* LaNi4P3 (P4/mmm): r2SCAN mean Bader charge (La) 1.57 e, mean Bader charge (Ni) 0.15 e, mean Bader charge (P) -0.72 e